DFT results

Q: What does DFT (r2SCAN) give for orthorhombic B2Mg3N4 (Ibam)?
A: The total magnetic moment is 0.00 μB/formula unit.

Task: estimate the DFT (r2SCAN) result for UFeAl (P-62m).
Answer: total magnetic moment 0.67 μB/formula unit

Q: What does DFT-PBEsol give for monoclinic AgIn2MnS3Se (Cm) (remark: another spin order may be lower)?
A: The total magnetic moment is 4.20 μB/formula unit.

Q: What does DFT-PBEsol give for hexagonal B3Ir6Pt (P-6m2)?
A: The total magnetic moment is 0.00 μB/formula unit.

Q: What does DFT-PBEsol give for CrCu8 (I4/mmm) (remark: another spin order may be lower)?
A: The total magnetic moment is 4.00 μB/formula unit.

Q: What does optB86b-vdW+SOC give for Pd7Co (Fm-3m)?
A: The total magnetic moment is 4.39 μB/formula unit.

Q: What does DFT (r2SCAN) give for orthorhombic AsCuMn (Pnma)?
A: The total magnetic moment is 0.00 μB/formula unit.

Task: estimate the DFT (r2SCAN) result for rocksalt EuS (Fm-3m).
Answer: total magnetic moment 7.0 μB/formula unit

Task: estimate the DFT (r2SCAN) result for triclinic AlO3Ti (P-1).
Answer: total magnetic moment 0.00 μB/formula unit

Q: What does LAK give for cubic Ca6O7SV (F-43m) (remark: another spin order may be lower)?
A: The total magnetic moment is 1.00 μB/formula unit.

Q: What does r2SCAN+D4 give for triclinic Bi5Cl5Mo2O11 (P-1)?
A: The total magnetic moment is 0.00 μB/formula unit.

Task: estimate the PBE+U result for cubic F6O4SnV3 (Fm-3m) (remark: another spin order may be lower).
Answer: total magnetic moment 3.23 μB/formula unit

Task: estimate the HSEsol result for rhombohedral BaIr (R-3m).
Answer: total magnetic moment 0.81 μB/formula unit

Q: What does r2SCAN+U give for triclinic B2BrCeO4 (P-1)?
A: The total magnetic moment is 1.00 μB/formula unit.

Q: What does DFT (r2SCAN) give for orthorhombic LiNb8O14 (Pbam) (remark: the magnetic order is undecided)?
A: The total magnetic moment is 1.00 μB/formula unit.

Q: What does DFT (r2SCAN) give for trigonal LiO3Os (P321)?
A: The total magnetic moment is 0.00 μB/formula unit.

Task: estimate the DFT (r2SCAN) result for monoclinic HgS4Ti2 (P2/m).
Answer: total magnetic moment 0.00 μB/formula unit

Q: What does r2SCAN+rVV10 give for PbS (Cmcm)?
A: The total magnetic moment is 0.00 μB/formula unit.

Task: estimate the DFT (r2SCAN) result for orthorhombic Ca3Ga4Mg4 (Immm).
Answer: total magnetic moment 0.00 μB/formula unit

Task: estimate the DFT-PBEsol result for hexagonal Ni3Os3P4Sc (P-6).
Answer: total magnetic moment 0.00 μB/formula unit

Q: What does DFT (r2SCAN) give for TiTa4B6 (Cmmm)?
A: The total magnetic moment is 0.00 μB/formula unit.

Task: estimate the r2SCAN+rVV10 result for cubic NbTe2 (Fd-3m) (remark: the magnetic order is undecided).
Answer: total magnetic moment 0.1 μB/formula unit

Task: estimate the r2SCAN+D4 result for orthorhombic BrOSc (Pmmn).
Answer: total magnetic moment 0.00 μB/formula unit

Q: What does DFT (r2SCAN) give for cubic CuIrNi6 (Fm-3m)?
A: The total magnetic moment is 4.91 μB/formula unit.